DFT results

Pd5Au [C2/m, #12] | DFT-HSE06 | average volume per atom: 15.4 Å³ per atom
Li2CeBiS4 [P2/m] | DFT-r2SCAN | S 3p PDOS per atom integrated over occupied states: 4.8 | DOS-weighted average of E − E_VBM over occupied S 3p states: -3.37 eV
rhodium(III) oxide(III) | DFT-r2SCAN | electron effective mass: 1.60 m₀
BaAg3Si [P4/nmm] | DFT-r2SCAN | mean Bader effective charge Q_B of Ba: 1.29 e | mean Bader effective charge Q_B of Ag: -0.34 e | mean Bader effective charge Q_B of Si: -0.26 e
ordered Ba0.5Ca0.5AuZn [P-3m1, #164] | PET-MAD-S 1.6 (machine-learned potential) | B_0: 46 GPa
TaNb2Mo3 [P4/mmm, #123] | DFT-r2SCAN | average volume per atom: 16.7 Å³ per atom
C13H16N2O2S [P-1, #2] | r²SCAN+rVV10 | pressure derivative of the band gap: -19.3 meV/GPa | computed derivative of the band gap with respect to ln V: 0.22 eV | computed a_V (lowest direct gap): 0.21 eV | bulk modulus: 11.3 GPa
MgB(10-11) surface [R-3m, #166], terminated by half a plane of Mg over B | DFT-r2SCAN | work function: 3.41 eV
tetragonal BaO2 (110)/rhombohedral MgB9N (10-11) heterojunction | r²SCAN+rVV10 with HSE06 band edges | barrier height for holes going from the film to the substrate: -0.71 eV | barrier height for electrons going from the substrate to the film: 0.79 eV
LaPdAuSn [P-6m2, #187] | DFT-r2SCAN | real permittivity ε′ at 633 nm: 1.3 | absorptive part ε_2 of the complex permittivity for 633 nm light: 11
Ca2Pt3Ge4 [Cmce, #64] | DFT-r2SCAN | ε_2 at 3 eV excluding the intraband (Drude) term: 9.7 | ε_2 at 5 eV excluding the intraband (Drude) term: 8.0
BSe [P-3m1] | r²SCAN+D3(BJ) | directionally averaged hole effective mass (harmonic mean): 0.577 m₀
Mo2Pd5Ir [Amm2, #38], +2.25% shear strain between [100] and [001] | DFT-r2SCAN | DOS within ~0.2 eV of E_F: 0.725 states/eV per atom | energy relative to the unstrained structure: 1.727 meV/atom | shear stress: 1.677 GPa
mercury selenide (HgSe) [P-3m1, #164] | DFT-HSE06 | computed band-gap energy: 0.11 eV [measured: HgSe (F-43m): band gap 0.0 eV (zero-gap material)]
SmNiGe2 [Cmcm, #63] | DFT-r2SCAN | average volume per atom: 18.1 Å³ per atom
RbFe3P3O8F6 [C2/c, #15] | DFT-HSE06 | computed band-gap energy: 3.83 eV
ordered TaSe1.5S0.5 [P-6m2, #187] | r²SCAN+rVV10 (remark: metallic, and in good metals electrons carry most of the heat) | Pugh's ratio B/G: 1.74 | longitudinal speed of sound: 3.30 km/s | transverse sound velocity: 1.89 km/s | Debye sound velocity v_D: 2.10 km/s | Debye temperature: 224 K | minimum lattice contribution to the thermal conductivity: 0.51 W m⁻¹ K⁻¹
Nb3W5 [P4/mmm, #123] | DFT-PBEsol | computed band-gap energy: 0.00 eV
SrCaAg3 [Cmcm, #63] | DFT-r2SCAN | Ag 4d PDOS per atom integrated over occupied states: 9.9 | Ag 4d-band center vs. E_F (occupied states): -4.98 eV
Mg3Pd2Ga2 [R-3m, #166] | DFT-r2SCAN | C_abs/V of a small sphere in water (400–700 nm): 20 μm²/μm³ | C_abs/V of a small sphere in water (700–1350 nm): 2.8 μm²/μm³
copper niobate (CuNb2O6) [Pbcn, #60], at 300 K | DFT-r2SCAN | 50% thermal conductivity accumulation frequency at 100 nm grain size: 86 cm^-1 | 90% thermal conductivity accumulation frequency at 100 nm grain size: 263 cm^-1
ZrO2 (111) (baddeleyite type)–Cr (110) interface | r²SCAN+rVV10 with HSE06 band edges | φ_Bn: 0.95 eV
La8CoRh2 [C2/m] | DFT-r2SCAN | elastic tensor component C11: 38.2 GPa | elastic tensor component C12: 17.9 GPa | elastic tensor component C13: 19.2 GPa | elastic tensor component C22: 69.4 GPa | elastic tensor component C23: 20.3 GPa | elastic tensor component C33: 30.4 GPa
Tl2CdF8 [C2/m, #12] | DFT-r2SCAN | energy above hull (E_hull): 33 meV/atom | atomization energy per atom: 3.22 eV/atom | D_calc: 6.71 g cm⁻³ | formation energy with SOC: -2.080 eV/atom